r²SCAN predicts that a dilute Fe solute in L12 PtNi3 (remark: it replaces Ni; with a chemical potential of -0.05 eV for the replaced atom) has a ΔH_sol (elemental solute reference) of -0.65 eV.
r²SCAN predicts that dilute substitutional B on the Ge site in RhTaGe (Pnma) (remark: with a chemical potential of -0.69 eV for the replaced atom) has a ΔH_sol (elemental solute reference) of -0.44 eV.
r²SCAN predicts that a dilute Ga solute in Ti5Si (R32) (remark: it replaces Si; with a chemical potential of -2.14 eV for the replaced atom) has a ΔH_sol (elemental solute reference) of -1.57 eV.
r²SCAN predicts that a dilute Al solute in tetragonal YSi2 (remark: it replaces Si; with a chemical potential of 0.0 eV for the replaced atom) has a ΔH_sol (elemental solute reference) of -0.18 eV.